Q: What does r²SCAN+rVV10 shifted to the HSE06 gap give for C9H17B9FeO2 (P-1)?
A: The threshold energy for direct absorption of 1 per micrometer is 3.92 eV, the theoretical onset energy in excess of the band gap Eg is 0.03 eV, the threshold energy for direct absorption of 10 per micrometer is 4.00 eV, the 589 nm absorption coefficient due to k-conserving transitions is 0.00 per μm and the ideal solar cell efficiency for a 0.5 μm thick absorber with direct absorption only is 0.1 %.

Q: What does HSE06+SOC give for electrons as charge carriers in stannite ZnCu2GeTe4?
A: The Seebeck coefficient (1e+18 cm⁻³ doping, 300 K) is -352 μV K⁻¹, the Seebeck coefficient (1e+19 cm⁻³ doping, 300 K) is -172 μV K⁻¹ and the Seebeck coefficient (1e+20 cm⁻³ doping, 300 K) is -55 μV K⁻¹.

Q: What does r²SCAN give for Ca3Sr3Ba2 (R32)?
A: The EFG tensor eigenvalue Vzz for Ba is -1.05 ×10²¹ V/m², the barium electric field gradient (EFG) asymmetry parameter is 0.66, the magnitude of e²qQ/h at the Ba site is 6.00 MHz, the frequency of the uppermost Ba NQR line is 3.21 MHz, the EFG tensor eigenvalue Vzz for Sr is 1.73 ×10²¹ V/m² and the strontium electric field gradient (EFG) asymmetry parameter is 0.30.

Q: What does r²SCAN+rVV10 give for HfMn2Se6 (P-3m1)?
A: The bulk modulus B is 36 GPa.